Computed values

Pt2AgZn3 in P4/mmm by DFT-r2SCAN -> formation energy -0.43 eV per atom
Cs4CuAgAs2 in C2/m by r2SCAN+rVV10 -> formation energy -0.47 eV per atom